DFT results

Formula & Symmetry & Functional & Result \\
\hline
BaSr2Pt3 & Cmcm & r²SCAN+rVV10 & unit-cell volume (24 atoms) 672.0 Å³ \\
orthorhombic terbium molybdenum silicide (TbMoSi) & No. 59 & r²SCAN & cell volume V (Z = 2) 117.0 Å³ \\